Calculated properties

Task: estimate the r2SCAN result for the neodymium palladium germanide Nd2PdGe6 (Amm2) (remark: 4f moments left out).
Answer: magnetic moment 0.00 μB per formula unit

Task: estimate the vdW-DF-cx result for RhSCl (P6_3mc).
Answer: magnetic moment 0.00 μB per formula unit